BeBr2·H2O (Cmc21)
functional: r²SCAN+rVV10
energy above hull (E_hull): 59 meV/atom
cohesive energy per atom: 3.52 eV atom⁻¹
mass density: 3.05 g cm⁻³